Crystal; Space group; Functional; Result
Zn3Rh2Ca3; Cmcm, no. 63; DFT (r2SCAN); "450 nm reflectance 54 %; 550 nm reflectance 56 %; 633 nm reflectance 57 %; 650 nm reflectance 58 %"
In4Co2Y5; Pbam, no. 55; DFT (r2SCAN); "cobalt electric field gradient (Vzz) 6.68 ×10²¹ V/m²; cobalt electric field gradient (EFG) asymmetry parameter 0.76; magnitude of CQ(Co) 67.8 MHz; highest ν_NQR(Co) 13.6 MHz"